## stannite Cu2ZnGeS4 in I-42m
SevenNet-l3i5 (machine-learned potential) results
volume of the conventional unit cell (16 atoms): 304.0 Å³

## orthorhombic BrF₃K₂Pd in Amm2, orthorhombic
DFT-r2SCAN results
volume of the conventional unit cell (14 atoms): 281.9 Å³

## hexagonal Au₆BaIn₄ in P-6, hexagonal
DFT-r2SCAN results
volume of the conventional unit cell: 246.7 Å³
number of atoms in the cell: 11

## tetragonal BrGe₄La₃ in P-4m2, tetragonal
r²SCAN+rVV10 results
volume of the conventional unit cell: 214.6 Å³
number of formula units Z: 1

## monoclinic Ga₄O₁₂ScY₃ in Pm, monoclinic
DFT-r2SCAN results
volume of the conventional unit cell: 214.9 Å³
number of formula units Z: 1

## tetragonal Ca₂GaLaN in P4/mmm, tetragonal
rev-vdW-DF2 results
volume of the conventional unit cell: 120.0 Å³
number of formula units Z: 1

## hexagonal Be₃Re₂Si in P6₃/mmc, hexagonal
DFT-r2SCAN results
volume of the conventional unit cell: 125.0 Å³
number of formula units Z: 2

## rhombohedral AgK in R-3m, rhombohedral
DFT-r2SCAN results
volume of the conventional unit cell (hexagonal axes, 12 atoms): 509.3 Å³
volume per atom: 42.44 Å³

## hexagonal ErFeSn in P-62m, hexagonal
DFT-PBE results
volume of the conventional unit cell (Z = 3): 182.0 Å³
volume per atom: 20.22 Å³

## triclinic GaSSe₂TeYZn in P1, triclinic
DFT-PBEsol results
volume of the conventional unit cell: 181.9 Å³
number of atoms in the cell: 7

## tetragonal BaLaO in P4/nmm, tetragonal
DFT-PBEsol results
remark: doubtful: it relaxed to a cell whose proportions differ from the given one's by over 8%
volume of the conventional unit cell: 218.6 Å³
number of formula units Z: 2
volume per atom: 36.44 Å³

## monoclinic Bi₃MnO₉W in P2₁, monoclinic
PBE+U results
volume of the conventional unit cell (Z = 2): 391.4 Å³
volume per atom: 13.98 Å³

## rhombohedral F₄LaRb in R-3m, rhombohedral
optB88-vdW results
volume of the conventional unit cell (hexagonal axes): 344.2 Å³
number of formula units Z: 3

## Ta2CuB2 in Cmmm
DFT-r2SCAN results
volume of the conventional unit cell (Z = 2): 113.5 Å³

## Sc4Se5S in Pm
DFT-HSE06 results
volume of the conventional unit cell: 243.2 Å³
number of formula units Z: 1
volume per atom: 24.32 Å³

## trigonal ReS₄Sn in P3m1, trigonal
rev-vdW-DF2 results
volume of the conventional unit cell (Z = 1): 123.2 Å³
volume per atom: 20.54 Å³